| Compound | Symmetry | Method | Remark | Result |
|---|---|---|---|---|
| RuIrSi4 | R-3m, no. 166 | PET-MAD-S 1.6 (machine-learned potential) | doubtful: it relaxed to a cell whose proportions differ from the given one's by over 8% | unit cell volume (hexagonal axes, Z = 3) 273.4 Å³ |
| α-WB | - | DFT (PBEsol) | - | unit cell volume (16 atoms) 164.2 Å³ |
| ScGeSe3 | Cmc21 | DFT (r2SCAN) | - | unit cell volume (20 atoms) 497.4 Å³ |
| NbTi3Si3Ge | Pm, no. 6 | PET-OMat-S (machine-learned potential) | - | unit cell volume 123.5 Å³; number of atoms in the cell 8 |
| YAgCuIn | F-43m, no. 216 | DFT (PBEsol) | - | unit cell volume 304.0 Å³; number of atoms in the cell 16 |
| monoclinic AlNbO4 | - | hybrid DFT (HSE06) | - | unit cell volume 280.1 Å³; number of atoms in the cell 24 |
| Hg4S3Se | Amm2 | DFT (PBE) | doubtful | unit cell volume (16 atoms) 447.2 Å³ |
| GeSiO4 | C2221, no. 20 | DFT (PBEsol) | - | unit cell volume 347.1 Å³; number of formula units Z 4 |